Simulation summary

Calculations on Pb2HfTiO6 (Fm-3m) with LDA yield a volume of the unit cell of 506.9 Å³ and a number of formula units Z of 4.